Task: estimate the HSE result for Pa2NpO6 (P-3m1).
Answer: calculated minimum direct energy gap 0.38 eV

Task: estimate the r2SCAN+U result for 2H-AgCoO2 (P63/mmc) (at 600 K).
Answer: Λ_median of heat-carrying phonons 38 nm, median velocity of the phonons responsible for heat conduction 4.6 km/s and median heat-carrier lifetime 7.2 ps

Q: What does r²SCAN give for the Ca-Sc-Sn compound Ca₃ScSn₁₂ (P4/mmm, tetragonal)?
A: The formation energy from the elements is -0.33 eV atom⁻¹.

Q: What does r2SCAN shifted to the HSE06 gap give for diaspore (aluminum oxide hydroxide)?
A: The refractive index along the a axis at 589 nm is 1.68, the refractive index n along [010] at λ = 589 nm is 1.66 and the refractive index along the c axis at 589 nm is 1.70.
In experiments on AlO(OH) (Pnma), the refractive index is 1.72 (diaspore, at 589 nm, single value) and the refractive index is 1.75 (diaspore, at 589 nm).